DFT results

With r2SCAN+rVV10, we obtain for C11H16N6O6 (P-1) a number of 2p electrons per nitrogen atom in filled states of 4.0 and a normalized first moment of the occupied N 2p projected density of states about the VBM of -4.66 eV.
With DFT (LDA), we obtain for C9H5N (P-1, No. 2) (at 1 GPa) (remark: doubtful) an electron band mass of 2.29 m₀.